According to dielectric-dependent PBE0, amorphous Mg2Ta2O7 on monolayer WS2 (remark: a learned potential made the glass; this method failed its lab check) has a computed insulator gap of 6.292 eV.
According to PET-OMat-S (machine-learned potential), PdIr [P4/mmm] has an elastic constant C44 of 154.3 GPa, a Poisson's ratio (Hill average) of 0.297, a longitudinal speed of sound in a polycrystal of 4.918 km/s, a transverse speed of sound in a polycrystal of 2.645 km/s and an elastic Debye temperature of 358.3 K.
At the PBEsol level, a substitutional Br impurity at the S site (4-fold site) in Co<sub>2</sub>BaS<sub>3</sub> [Cmcm] (1 out of 12) shows a substitution energy of 1.5 eV.
At the RPA+ on HSE06's orbitals level, interstitial C (C<sub>i</sub>) diffusion in orthorhombic Si<sub>2</sub>N<sub>2</sub>O (q=-2) (remark: this method missed its lab check) shows a migration barrier (along [0 0 1]) of 2.11 eV.
At the r2SCAN level, NbTa<sub>3</sub>Li<sub>4</sub>O<sub>12</sub> [R3] shows a Frohlich mass (hole) of 4.1 m_e and a Frohlich mass (electron) of 2.0 m_e.
At the r²SCAN+rVV10 with HSE06 band edges level, SbI3 on HfSSe shows an electron barrier from the lower sheet into the upper of 0.740 eV.
According to r2SCAN, melt-quenched amorphous Si<sub>0.76</sub>Ta<sub>0.17</sub>Y<sub>0.07</sub>O<sub>2.05</sub> (remark: a learned potential made the glass) has a formation energy of -2.958 eV/atom.
At the MACE-MPA-0 (machine-learned potential) level, Al<sub>2</sub>TiSr<sub>3</sub>O<sub>9</sub> [P-3m1] (biaxial ε<sub>∥</sub> = +1%, (0001) plane) shows a lowest optical phonon at the zone centre (negative if imaginary) of 106.8 cm⁻¹.
According to r²SCAN+rVV10, Y<sub>2</sub>CaTe<sub>2</sub>Se<sub>2</sub> [P2/m] has a bulk over shear modulus of 1.51, a longitudinal sound speed of 4.03 km/s, a transverse sound speed of 2.39 km/s, a mean sound speed of 2.65 km/s, a Debye temperature of 251 K and a minimum lattice thermal conductivity of 0.49 W/(m K).
According to r²SCAN+rVV10, TaSn<sub>2</sub>S<sub>2</sub> [P6<sub>3</sub>/mmc] has a field gradient Vzz (Ta) of -11.7 ×10²¹ V/m², a field gradient's asymmetry (Ta) of 0.00, a quadrupole coupling size (Ta) of 898 MHz, a highest NQR line (Ta) of 192 MHz, a field gradient Vzz (S) of -1.71 ×10²¹ V/m² and a field gradient's asymmetry (S) of 0.00.
At the HSE06 level, Y2MnNi4As3 [P-4m2] shows a density of states within about 0.2 eV of the Fermi level of 0.354 states/eV per atom, a spin polarisation near the Fermi level of 7.02 % and a largest spin moment on one atom of 4.037 μB.
At the r²SCAN+rVV10 level, Ag<sub>2</sub>GeBr<sub>4</sub> [Fdd2] shows a volume of 27 Å³ per atom.